Computed values

Q: What does r2SCAN give for Sr2LaSi4 in Immm?
A: The unscreened Drude ħω_p is 3.23 eV, the lowest of the three principal unscreened plasma energies is 2.34 eV, the energy of the lowest plasmon mode is 13.06 eV, the α_s (opaque sample) is 52 %, the T_vis of a 10 nm film is 47 % and the hyperbolic spectral bandwidth Δ(ħω) is 0.00 eV.

Q: What does r2SCAN give for SrPd2In5 in Immm, #71?
A: The unscreened Drude ħω_p is 4.81 eV, the lowest of the three principal unscreened plasma energies is 4.24 eV, the energy of the lowest plasmon mode is 11.45 eV, the −ε′/ε″ (633 nm) is 0.67, the α_s (opaque sample) is 32 % and the T_vis of a 10 nm film is 24 %.

Q: What does r2SCAN give for NiCu5Zn in Cm, #8?
A: The unscreened Drude ħω_p is 7.35 eV, the lowest of the three principal unscreened plasma energies is 7.26 eV, the energy of the lowest plasmon mode is 10.71 eV, the −ε′/ε″ (633 nm) is 0.77, the α_s (opaque sample) is 27 % and the T_vis of a 10 nm film is 28 %.

Q: What does r2SCAN give for ordered YGaGe0.5Si0.5 in Amm2, #38?
A: The unscreened Drude ħω_p is 4.37 eV, the lowest of the three principal unscreened plasma energies is 3.37 eV, the energy of the lowest plasmon mode is 14.83 eV, the α_s (opaque sample) is 41 %, the T_vis of a 10 nm film is 17 % and the hyperbolic spectral bandwidth Δ(ħω) is 0.00 eV.

Task: estimate the r2SCAN result for Ag3ZnGa3 in P63/m, #176.
Answer: unscreened Drude ħω_p 5.71 eV, lowest of the three principal unscreened plasma energies 5.00 eV, energy of the lowest plasmon mode 11.37 eV, −ε′/ε″ (633 nm) 1.2, α_s (opaque sample) 18 % and T_vis of a 10 nm film 14 %

Q: What does r2SCAN give for CaRhIr2Al4 in R-3m, #166?
A: The unscreened Drude ħω_p is 3.51 eV, the lowest of the three principal unscreened plasma energies is 1.32 eV, the energy of the lowest plasmon mode is 17.70 eV, the α_s (opaque sample) is 46 %, the T_vis of a 10 nm film is 24 % and the hyperbolic spectral bandwidth Δ(ħω) is 0.09 eV.

Task: estimate the r2SCAN result for Sc2Mg3Hf2 in Cmmm, #65.
Answer: unscreened Drude ħω_p 2.76 eV, lowest of the three principal unscreened plasma energies 1.95 eV, energy of the lowest plasmon mode 13.54 eV, −ε′/ε″ (633 nm) 0.45, α_s (opaque sample) 36 % and T_vis of a 10 nm film 22 %

Q: What does r2SCAN give for VMoRhPt in Pmmm, #47?
A: The unscreened Drude ħω_p is 6.19 eV, the lowest of the three principal unscreened plasma energies is 6.10 eV, the energy of the lowest plasmon mode is 12.56 eV, the −ε′/ε″ (633 nm) is 0.03, the α_s (opaque sample) is 34 % and the T_vis of a 10 nm film is 10 %.

Task: estimate the r2SCAN result for Pt3B2 in R-3c.
Answer: unscreened Drude ħω_p 4.99 eV, lowest of the three principal unscreened plasma energies 4.93 eV, energy of the lowest plasmon mode 21.19 eV, α_s (opaque sample) 48 %, T_vis of a 10 nm film 23 % and hyperbolic spectral bandwidth Δ(ħω) 0.00 eV

Task: estimate the r2SCAN result for La2ScInO in P4/mmm.
Answer: unscreened Drude ħω_p 2.69 eV, energy of the lowest plasmon mode 12.30 eV, −ε′/ε″ (633 nm) 0.05, α_s (opaque sample) 44 %, T_vis of a 10 nm film 28 % and hyperbolic spectral bandwidth Δ(ħω) 0.00 eV

Task: estimate the r2SCAN result for Sc2MnSnC in P4/mmm, #123.
Answer: unscreened Drude ħω_p 1.82 eV, energy of the lowest plasmon mode 15.73 eV, α_s (opaque sample) 51 %, T_vis of a 10 nm film 31 % and interband ε_2 averaged over 800–2500 nm 29

Task: estimate the r2SCAN result for Au13Zn3 in P4mm.
Answer: unscreened Drude ħω_p 6.56 eV, lowest of the three principal unscreened plasma energies 5.65 eV, −ε′/ε″ (633 nm) 3.3, α_s (opaque sample) 21 %, T_vis of a 10 nm film 52 % and hyperbolic spectral bandwidth Δ(ħω) 0.00 eV

Task: estimate the r2SCAN result for ZnGa2Sn in Cmcm, #63.
Answer: unscreened Drude ħω_p 7.34 eV, lowest of the three principal unscreened plasma energies 6.88 eV, energy of the lowest plasmon mode 13.40 eV, −ε′/ε″ (633 nm) 1.3, α_s (opaque sample) 15 % and T_vis of a 10 nm film 7 %

Q: What does r2SCAN give for Sc6In2BO in Fm-3m, #225?
A: The unscreened Drude ħω_p is 2.21 eV, the energy of the lowest plasmon mode is 8.10 eV, the interband absorption edge is 0.76 eV, the α_s (opaque sample) is 50 %, the T_vis of a 10 nm film is 18 % and the interband ε_2 averaged over 800–2500 nm is 15.

Q: What does r2SCAN give for HfTi2Si in Cmcm, #63?
A: The unscreened Drude ħω_p is 3.24 eV, the lowest of the three principal unscreened plasma energies is 1.92 eV, the energy of the lowest plasmon mode is 17.91 eV, the −ε′/ε″ (633 nm) is 0.17, the α_s (opaque sample) is 45 % and the T_vis of a 10 nm film is 27 %.

Q: What does r2SCAN give for Pt2Cu3Au2 in C2/m?
A: The unscreened Drude ħω_p is 6.01 eV, the lowest of the three principal unscreened plasma energies is 5.52 eV, the −ε′/ε″ (633 nm) is 0.58, the α_s (opaque sample) is 32 %, the T_vis of a 10 nm film is 26 % and the hyperbolic spectral bandwidth Δ(ħω) is 0.00 eV.

Task: estimate the r2SCAN result for CaIrP in P213, #198.
Answer: unscreened Drude ħω_p 2.67 eV, energy of the lowest plasmon mode 16.16 eV, α_s (opaque sample) 49 %, T_vis of a 10 nm film 22 % and interband ε_2 averaged over 800–2500 nm 24

Q: What does r2SCAN give for Sc3NbO in Pm-3m, #221?
A: The unscreened Drude ħω_p is 3.73 eV, the energy of the lowest plasmon mode is 8.60 eV, the α_s (opaque sample) is 43 %, the T_vis of a 10 nm film is 23 % and the interband ε_2 averaged over 800–2500 nm is 26.

Q: What does r2SCAN give for Sc3WB7 in Cmcm, #63?
A: The unscreened Drude ħω_p is 1.82 eV, the lowest of the three principal unscreened plasma energies is 1.54 eV, the energy of the lowest plasmon mode is 20.60 eV, the α_s (opaque sample) is 51 %, the T_vis of a 10 nm film is 29 % and the hyperbolic spectral bandwidth Δ(ħω) is 0.00 eV.

Task: estimate the r2SCAN result for CaPd6Bi6 in Immm, #71.
Answer: unscreened Drude ħω_p 4.06 eV, lowest of the three principal unscreened plasma energies 3.71 eV, energy of the lowest plasmon mode 13.98 eV, −ε′/ε″ (633 nm) 0.36, α_s (opaque sample) 36 % and T_vis of a 10 nm film 22 %

Task: estimate the r2SCAN result for Ba2MgIr2Ga in Ibam.
Answer: unscreened Drude ħω_p 2.90 eV, lowest of the three principal unscreened plasma energies 1.51 eV, energy of the lowest plasmon mode 10.49 eV, α_s (opaque sample) 45 %, T_vis of a 10 nm film 24 % and hyperbolic spectral bandwidth Δ(ħω) 0.00 eV

Task: estimate the r2SCAN result for MgPd2Ga4 in P42/mnm.
Answer: unscreened Drude ħω_p 4.89 eV, lowest of the three principal unscreened plasma energies 4.81 eV, energy of the lowest plasmon mode 14.13 eV, −ε′/ε″ (633 nm) 0.24, α_s (opaque sample) 33 % and T_vis of a 10 nm film 14 %

Task: estimate the r2SCAN result for LaPt5Sb in R-3, #148.
Answer: unscreened Drude ħω_p 1.86 eV, energy of the lowest plasmon mode 12.64 eV, α_s (opaque sample) 40 %, T_vis of a 10 nm film 17 %, hyperbolic spectral bandwidth Δ(ħω) 0.00 eV and interband ε_2 averaged over 800–2500 nm 45

Task: estimate the r2SCAN result for Sr2TiIrO6 in Fm-3m, #225.
Answer: unscreened Drude ħω_p 2.39 eV, energy of the lowest plasmon mode 1.00 eV, width of the transparency window above the plasmon 1.21 eV, α_s (opaque sample) 75 %, T_vis of a 10 nm film 70 % and interband ε_2 averaged over 800–2500 nm 0.23